First-principles data

Ba2Sr2BiSbTe [P212121] (light: sun, lifetime: 1, gap: HSE06, bands: semilocal) was studied in a photovoltaic cell's simulation (drift-diffusion, with HSE06's gap and AMSET on r²SCAN's bands), where its open-circuit voltage (VOC) in sunlight equals 0.77 V, its Jsc/Pin under sunlight equals 273 mA/W and its fill factor (FF) under sunlight equals 78 %.